| Formula | Space group | Case | Theory | Remark | Result |
|---|---|---|---|---|---|
| Br4 Na2 Ni1 | Pbam | - | hybrid DFT (HSE06) | - | theoretical band gap 3.54 eV |
| Au1 Ba2 In2 | Amm2 | - | DFT (r2SCAN) | - | interband ε2 (0.5 eV) 52; interband ε2 (0.75 eV) 50; interband ε2 (1 eV) 34; interband ε2 (1.25 eV) 18; interband ε2 (1.5 eV) 13; interband ε2 (2 eV) 11 |
| Fe(SCN)2 | C2/m | - | r2SCAN+rVV10 | - | net moment 0.00 μB per atom |
| In2 La1 Zn9 | R-3m | - | DFT (r2SCAN) | - | permittivity at 633 nm (ε1) -24; permittivity at 633 nm (ε2) 32 |
| Ruddlesden-Popper BaLa2Fe2O7 | - | - | r2SCAN+U shifted to the HSE06 gap | - | refractive index at long wavelengths 2.17; electronic permittivity 4.73; refractive index at 589 nm 2.25; birefringence at long wavelengths 0.030; birefringence at 589 nm 0.029; Abbe number 22 |
| Cs1 Mo1 Nb1 Te4 | Pbcm | temperature: 600, bands: hse06, carriers: holes, doping: 19 | AMSET without the carriers' screening of phonons (r2SCAN's bands fitted to HSE06's, with spin-orbit coupling) | - | Seebeck coefficient with 10¹⁹ holes per cm³ at 600 K by AMSET 390 μV/K; peak power factor with holes at 600 K by AMSET 5.8 μW/(cm K²); peak power factor with holes at 600 K by AMSET along the best axis 9.2 μW/(cm K²); ratio of the best axis's peak power factor with holes at 600 K by AMSET to the worst axis's at that doping 76.3; peak figure of merit with holes at 600 K for an assumed lattice 0.31 |
| As1 Te1 | P-3m1 | - | r2SCAN+rVV10 | - | plasmonic quality −ε1/ε2 at 633 nm 0.36; sunlight absorbed by an opaque piece 26 %; daylight through a 10 nm film 6 %; width of hyperbolic range 0.00 eV; mean interband ε2 from 800 to 2500 nm 66 |
| Ga1 O9 V3 | C2/c | - | r2SCAN+U+rVV10 | - | density 3.20 g/cm³; energy above competing phases 30 meV/atom |
| Fe1 S1 Sb1 | P2_1/c | - | DFT (r2SCAN) | - | bulk modulus 128 GPa |
| Ta2WMn | Pmma | (001) surface, 8.8 Å film | DFT (r2SCAN) | - | surface energy 3.16 J/m² |
| Nb2GaC(0001) on LaRhO3(110) | - | - | r2SCAN+rVV10 | - | shortest distance across 2.10 Å; interface dipole 0.622 eV |
| Ta2C(01-11) on Bi2O2Te(103) | - | - | r2SCAN+rVV10 | this method failed a lab check: work of separation | work of separation 2.23 J/m² |
| Cr3 Fe1 O8 Zn2 | R-3m | temperature: 600 K | r2SCAN+U | - | lattice thermal conductivity (a) 15 W/(m K); lattice thermal conductivity (b) 15 W/(m K); lattice thermal conductivity (c) 14 W/(m K) |
| Eu2 In1 Nb1 O6 | P2_1/c | - | DFT (r2SCAN) | - | volume 13.3 Å³ per atom |
| Ba1 F6 Mo1 Rb1 | P-31c | - | r2SCAN+U | - | quadrupole coupling size (Ba) 84.9 MHz; highest NQR line (Ba) 42.4 MHz; field gradient Vzz (Mo) 3.08 ×10²¹ V/m²; field gradient's asymmetry (Mo) 0.00; quadrupole coupling size (Mo) 1.64 MHz; highest NQR line (Mo) 0.491 MHz |
| S1 Sb1 | I4_1/a | - | r2SCAN+rVV10 | - | energy of formation -0.21 eV per atom |
| Ca2 N2 Sn1 | Cmce | - | DFT (r2SCAN) | - | volume 17.1 Å³ per atom |
| amorphous HfSiO4 covered by RuTi | - | - | DFT (r2SCAN) | a learned potential made the glass | work function of the parted electrode 3.492 eV; unrelaxed work of separation 2.215 J/m² |
| Cd2 Hg1 S3 | Cc | S_i | r2SCAN+rVV10 with HSE06 band edges | - | unpaired electrons (charge +2) 0.00; unpaired electrons (charge +1) 1; unpaired electrons (charge 0) 0.00 |
| Np1 O6 Sr3 | R-3 | - | DFT (r2SCAN) | - | electron mass (in the ab plane) 48 m_e |
| Mn4 Nb2 Si5 | Ibam | - | DFT (r2SCAN) | - | log moment slope with log volume 1.57; hydrostatic bulk modulus 153 GPa |
| Ni5 Rh2 Zn1 | Fmmm | - | DFT (r2SCAN) | - | permittivity at 633 nm (ε1) -16; permittivity at 633 nm (ε2) 24 |
| Nb2ReS3Se3 | Cm | - | r2SCAN+SOC | doubtful: it includes the strain energy of another functional's geometry | energy of formation -0.95 eV per atom |
| Br3 Li1 Sn1 | P2_1/m | - | MS2 | doubtful: it includes the strain energy of another functional's geometry | energy of formation -1.15 eV per atom |